{"formula": "Pt3Te8", "sg": "R-3", "case": "(11-20) surface", "xc": "r2SCAN+rVV10", "WF [eV]": 4.7}
{"formula": "CsCe₂NiS₅", "sg": "#71", "xc": "r²SCAN", "average atomic basin volume of cesium from Bader analysis [Å^3]": 34.0, "average atomic basin volume of cerium from Bader analysis [Å^3]": 19.5, "average atomic basin volume of nickel from Bader analysis [Å^3]": 10.8, "average atomic basin volume of sulfur from Bader analysis [Å^3]": 27.0}
{"formula": "TaV2SnS8", "sg": "P2/m", "case": "Al substituting for V (site 2 of 2), 1 in 4", "xc": "r2SCAN+D3(BJ)-ATM", "DOS within ~0.4 eV of EF [states/eV per atom]": 0.305, "spin polarisation near the Fermi level [%]": 75.19, "net magnetic moment of the simulation cell (spin only) [μ_B]": 3.977, "largest local spin magnetic moment μ_spin [μ_B]": 1.585}
{"formula": "Sr₂VO₄Cl", "sg": "#57", "xc": "r²SCAN", "conduction-band Fröhlich electron–phonon coupling constant": 7.71, "dimensionless Fröhlich hole–phonon coupling constant": 7.14, "effective LO phonon energy ħω_LO [meV]": 40}
{"formula": "Cs2Cd2OSe2", "sg": "C2/m", "xc": "r2SCAN+D3(BJ)", "directional harmonic mean hole mass ⟨1/mh*⟩⁻¹ [m_e]": 0.732}
{"formula": "InWO₄ (010) surface", "sg": "#65", "case": "O termination above InWO₂, from the bulk band edges", "xc": "HSE06", "CBM depth below vacuum [eV]": 4.0}
{"formula": "BaPdSiGe₂", "sg": "#107", "case": "Sn on the Ge site, on 1 of 10 sublattice sites", "xc": "r²SCAN", "length of lattice vector a [angstrom]": 4.567, "cell parameter along the c axis [angstrom]": 10.27, "average nearest-neighbor distance at the 4-coordinate dopant site [angstrom]": 2.721, "per-atom volume change ΔV/V0 [%]": 1.663}
{"formula": "LiEu₂IrO₆ (010) surface", "sg": "#14", "case": "O termination above O", "xc": "r²SCAN", "local moment on the europium atoms nearest the surface [μ_B]": 6.14, "local moment on the iridium atoms nearest the surface [μ_B]": 0.95}
{"formula": "CaB₂C", "sg": "#135", "xc": "r²SCAN", "mean Bader charge on calcium atoms [e]": 1.40, "mean Bader charge on boron atoms [e]": 0.55, "mean Bader charge on carbon atoms [e]": -2.49}
{"formula": "IrPtSn₄ (101) surface", "sg": "#123", "case": "film thickness 7.4 Å", "xc": "HSE06", "remark": "doubtful: it includes the strain energy of another functional's geometry", "surface energy γ [J/m^2]": 0.7}
{"formula": "Cr5Te8", "sg": "P-3m1", "xc": "r2SCAN+rVV10", "volume per atom [Å^3/atom]": 25}
{"formula": "BiMnSe₂", "sg": "#166", "xc": "r2SCAN+rVV10", "absolute value of eQV_zz/h at the manganese nucleus [MHz]": 3.45, "highest nuclear quadrupole resonance frequency of manganese [MHz]": 1.04, "EFG tensor eigenvalue Vzz for Se [×10²¹ V/m²]": 8.69, "asymmetry parameter of the electric field gradient at Se": 0.00}
{"formula": "Sr₃Pd₂Ag₇", "sg": "#166", "xc": "r²SCAN", "unscreened free-electron (Drude) plasma energy [eV]": 4.50, "energy of the lowest plasmon mode [eV]": 8.28, "localized surface plasmon resonance quality factor −ε1/ε2 at 633 nm": 1.1, "opaque-surface solar absorptance α_sol [%]": 32, "visible light transmittance of a 10 nm film [%]": 48, "width of the hyperbolic frequency range [eV]": 0.00}
{"formula": "KLuS₂(101̄4)/GaAs(110) interface", "xc": "r2SCAN+rVV10", "interface separation energy [J/m^2]": 0.55, "shortest interatomic distance across the interface [angstrom]": 2.42, "interface dipole potential [eV]": -1.29}
{"formula": "film of W₂B(211) on BaSnO₃(100)", "xc": "r2SCAN+rVV10 with HSE06 band edges", "remark": "this method failed a lab check: a barrier's change between two metals on one substrate", "Schottky barrier height for electrons [eV]": -0.618, "Schottky barrier height for holes [eV]": 3.20}
{"formula": "RbKCdSn", "sg": "Amm2", "xc": "r²SCAN", "E_form [eV/atom]": -0.3}
{"formula": "half-Heusler ScNiBi", "xc": "GW (G0W0 from HSE06)", "calculated Eg (direct) [eV]": 1.29, "Z_VBM": 0.76, "QP weight at the CBM": 0.74, "calculated direct band gap with SOC [eV]": 0.97}
{"formula": "tetragonal BaO₂", "xc": "r²SCAN", "self-trapping energy of the hole polaron [eV]": 0.94, "hole polaron level above the VBM [eV]": 2.14}
{"formula": "Hg₂WO₄", "sg": "#15", "xc": "r2SCAN's bands fitted to HSE06's (with spin-orbit coupling)", "SOC-included HSE06 gap of the input bands [eV]": 2.76}
{"formula": "Cu₂CdHfSe₂Te₂", "sg": "#42", "case": "+1% (001) biaxial strain", "xc": "PBEsol", "lowest zone-centre optic mode frequency (negative when imaginary) [cm^-1]": 35.25}
{"formula": "PdAu", "sg": "#12", "xc": "r²SCAN", "absorptive part of the interband relative permittivity at 0.5 eV": 45, "absorptive part of the interband relative permittivity at 0.75 eV": 39, "absorptive part of the interband relative permittivity at 1 eV": 37, "absorptive part of the interband relative permittivity at 1.25 eV": 31, "absorptive part of the interband relative permittivity at 1.5 eV": 24, "absorptive part of the interband relative permittivity at 2 eV": 17}
{"formula": "a-Ga–Ge–Se (8 at.% Ga, 11 at.% Ge and 81 at.% Se)", "xc": "r2SCAN+rVV10", "remark": "a learned potential made the glass", "gravimetric density [g/cm^3]": 4.260, "modulus of elasticity in tension [GPa]": 15.604, "mean coordination": 2.437, "average distance between bonded atoms [angstrom]": 2.382, "per-atom formation energy [eV/atom]": -0.136}
{"formula": "ZrGa2-type TiAl₂", "xc": "MACE-MPA-0 (machine-learned potential)", "lowest zone-centre optic mode frequency (negative when imaginary) [cm^-1]": 198.4}
{"formula": "Pd₄Cu₃Al", "sg": "#139", "xc": "r²SCAN", "average interband ε₂ between 800 and 2500 nm": 35}